We ran SevenNet-l3i5 (machine-learned potential) on the scandium hafnium oxide Sc2Hf2O7 (space group #12) and found that its cell volume (Z = 2) is 325.7 Å³.

We ran PBEsol on LuBiAl2O6 (space group P4/mmm) and found that its cell volume (10 atoms) is 101.7 Å³.

We ran PET-OMAD-S (machine-learned potential) on LaRuGa5 (space group P4/mmm) and found that its cell volume is 131.8 Å³ and its number of formula units Z is 1.

We ran PBE on germanium and found that its cell volume is 191.9 Å³ and its number of atoms in the cell is 8.

We ran PBEsol on BaZrAs2O8 (space group C2/m) and found that its cell volume (24 atoms) is 383.2 Å³.

We ran PBE on Ge3Si2C3 (space group P3m1) and found that its cell volume is 110.9 Å³ and its number of formula units Z is 1.

We ran r2SCAN+U+rVV10 on Ge2VI6 (space group #12) and found that its cell volume is 625.9 Å³, its number of atoms in the cell is 18 and its volume per atom is 34.77 Å³.

We ran HSE06 on intermetallic ZrRuCuZn (space group #47) and found that its cell volume is 60.64 Å³ and its number of atoms in the cell is 4.

We ran r2SCAN on Fe3RhN (space group Pm-3m) and found that its cell volume is 56.71 Å³ and its number of atoms in the cell is 5.

We ran r2SCAN+rVV10 on the lutetium scandium germanide Lu3ScGe4 (space group #8) and found that its cell volume is 324.2 Å³ and its number of atoms in the cell is 16.

We ran MACE-MPA-0 (machine-learned potential) on the sodium magnesium selenide Na2MgSe2 (space group #115) and found that its cell volume (5 atoms) is 144.6 Å³.

We ran r2SCAN on the thorium copper arsenide ThCuAs2 (space group #129) and found that its cell volume (8 atoms) is 161.6 Å³.